First-principles data

According to r²SCAN+rVV10, GaAsBr (space group R-3m) has a cell volume V (hexagonal axes) of 489.8 Å³, a number of atoms in the cell of 18 and a volume per atom of 27.21 Å³. At the r²SCAN+rVV10 level, RbTaSe3 (rubidium tantalum selenide) (space group Cmc21) shows a cell volume V of 568.6 Å³ and a number of formula units Z of 4. At the PET-OMAD-S (machine-learned potential) level, Pt2Pd2GeSi3 (space group Pm) shows a cell volume V of 120.3 Å³ and a number of atoms in the cell of 8. According to PET-MAD-S 1.6 (machine-learned potential), the V-Rh compound V3Rh2 (space group I4/mmm) has a cell volume V of 135.0 Å³ and a number of atoms in the cell of 10. At the PET-OMAD-S (machine-learned potential) level, Cd4ZnS3Se2 (space group Cm) shows a cell volume V of 495.2 Å³ and a number of formula units Z of 2. At the MACE-MPA-0 (machine-learned potential) level, the In-Sn compound In3Sn (space group Cm) (remark: doubtful: it relaxed to a cell whose proportions differ from the given one's by over 8%) shows a cell volume V (Z = 2) of 246.2 Å³ and a volume per atom of 30.77 Å³. According to MS2, hcp molybdenum has a cell volume V (2 atoms) of 31.77 Å³. At the DFT (PBEsol) level, In5B3As5Sb3 (space group R3m) shows a cell volume V (hexagonal axes, Z = 3) of 1177 Å³. At the DFT (r2SCAN) level, MgCu2GeTe4 (space group I-42m) shows a cell volume V (16 atoms) of 455.1 Å³. According to DFT (PBE), molybdenum monoarsenide (MoAs) (space group I41md) has a cell volume V of 132.7 Å³ and a number of atoms in the cell of 8. At the DFT (LDA) level, Hg4S2SeTe (space group Pmmm) shows a cell volume V of 178.7 Å³, a number of formula units Z of 1 and a volume per atom of 22.33 Å³. At the Vashishta (force field) level, α-quartz silicon dioxide shows a cell volume V (Z = 3) of 113.2 Å³. At the DFT (r2SCAN) level, LiAgSb (space group F-43m) shows a cell volume V of 259.7 Å³, a number of formula units Z of 4 and a volume per atom of 21.64 Å³. At the PET-MAD-S 1.6 (machine-learned potential) level, the Cu-Pd-Au-Sn compound Cu4Pd2AuSn (space group Amm2) shows a cell volume V (16 atoms) of 229.0 Å³. At the PET-MAD-S 1.6 (machine-learned potential) level, SnGe7 (tin germanide) (space group P3m1) shows a cell volume V of 196.6 Å³, a number of atoms in the cell of 8 and a volume per atom of 24.57 Å³. According to r²SCAN+SOC, NaScSTe (space group Cc) has a cell volume V of 412.8 Å³ and a number of atoms in the cell of 16.